LiBaPuTe3 (Cmcm) was studied in r2SCAN+rVV10 shifted to the HSE06 gap, where its theoretical absorption onset relative to the band gap equals 0.62 eV, its direct absorption onset at α = 10 μm⁻¹ equals 2.96 eV, its direct optical absorption coefficient α at λ = 589 nm equals 0.014 per μm and its ideal solar cell efficiency for a 0.5 μm thick absorber with direct absorption only equals 10.9 %. Cr₂GaRbO₈ (No. 12) (at 300 K) was studied in r²SCAN, where its median v_g of heat-carrying phonons along the direction of lowest κ equals 1.5 km s⁻¹. Within r²SCAN, AsIO₅ (No. 9) is found to have an average Bader volume of As of 8.1 Å3, an average Bader volume of I of 14.5 Å3 and an average Bader volume of O of 16.7 Å3. Within r²SCAN, Ag2ZnIn2 (C2/c) is found to have an absorptive part of the interband relative permittivity at 3 eV of 7.0 and an absorptive part of the interband relative permittivity at 5 eV of 1.9. Within r²SCAN, a neutral O interstitial (Oᵢ) in Ru₂BiScO₆ (No. 146) (30-atom cell, from the pure elements) is found to have a defect formation enthalpy ΔH_f of -0.23 eV. Within HSE, a slab model of the (111) surface of Cu₂P (about 12 Å thick, with Au for the outermost Cu) is found to have a DOS within ~0.2 eV of E_F of 0.346 states/eV per atom. Within r²SCAN, GaInLa₂ (No. 225) is found to have an electronic density of states at the Fermi level N(E_F) of 0.43 per eV per atom. Within vdW-DF3-opt2, PtAu4Zn4 (I4/mmm) (remark: doubtful: it includes the strain energy of another functional's geometry) is found to have a formation enthalpy of -0.21 eV atom⁻¹. cesium hexachlorotantalate (CsTaCl₆) (No. 216) was studied in PET-OMat-S (machine-learned potential), where its volume per atom equals 37.8 Å3/atom. Within r2SCAN+rVV10 with HSE06 band edges, a praseodymium nitride (100)/holmium oxide (100) junction (remark: 4f levels left out) is found to have a valence band discontinuity ΔE_v (positive if higher in PrN) of 2.10 eV and a conduction band discontinuity ΔE_c (positive if higher in PrN) of -3.02 eV. Within r²SCAN, NbTa₂B₄ (No. 71) is found to have a (ρλ)_max (worst transport axis) of 13.2 ×10⁻¹⁶ Ω m². SnAuCa₂ (No. 123) was studied in r²SCAN, where its lightness (L*) equals 82, its a* value equals 2, its yellowness (b*) equals 11 and its chroma C* equals 12. monoclinic Pt₃Si (110) (terminated by Pt over Pt₂Si) was studied in r²SCAN, where its outward shift δz of outer Pt atoms with respect to mid-slab equals -0.18 angstrom. lithium monophosphide (LiP) (No. 14) was studied in r²SCAN, where its bulk elastic modulus equals 43 GPa. Within rVV10, C4H6N6Se3 (C2/c) (remark: without LO-TO splitting) is found to have an ω_max(Γ) of 3436 cm⁻¹. Within r2SCAN+rVV10, C21H28Cl6O3 (P1) is found to have a bulk-to-shear modulus ratio of 2.08, a speed of longitudinal sound waves of 3.58 km s⁻¹, a speed of sound (transverse waves) of 1.94 km s⁻¹, a mean sound speed of 2.16 km s⁻¹, a Debye temperature T_D of 301 K and a minimum lattice thermal conductivity of 0.91 W/mK.